Computed values

[HSE] tetragonal calcium mercury oxide Ca₄HgO₅ (I4/m, No. 87): unit cell volume = 277.1 Å³, number of atoms in the cell = 20